Simulation summary

| crystal | space group | method | remark | result |
|---|---|---|---|---|
| cubic Ba3SrO4 | Pm-3m | HSE06 | - | calculated least direct gap 3.45 eV; calculated band gap with spin-orbit coupling 3.34 eV; density 5.78 g/cm³; energy above competing phases 34 meV/atom |
| SrCoOSe | P63mc | HSE06 | - | calculated least direct gap 3.22 eV |
| tetragonal Ra2PuS6 | P42/nmc | HSE06 | - | calculated least direct gap 1.55 eV |
| monoclinic Tm2CuB4O10 | P21/c | HSE06 | 4f levels left out | calculated least direct gap 3.95 eV |
| tetragonal AgIn3Sb2Te2 | P-4m2 | HSE06 | - | calculated least direct gap 0.45 eV; calculated band gap with spin-orbit coupling 0.22 eV; calculated least direct gap with spin-orbit coupling 0.22 eV |
| trigonal MnTi2S6 | P-3m1 | r2SCAN+rVV10 | - | calculated least direct gap 0.61 eV |
| trigonal K3H2I | P-3m1 | HSE06 | - | calculated least direct gap 4.64 eV; calculated band gap with spin-orbit coupling 4.16 eV; calculated least direct gap with spin-orbit coupling 4.28 eV |
| monoclinic Na3ThBr7 | Cm | HSE06 | - | calculated least direct gap 4.91 eV; calculated band gap with spin-orbit coupling 4.83 eV; calculated least direct gap with spin-orbit coupling 4.83 eV |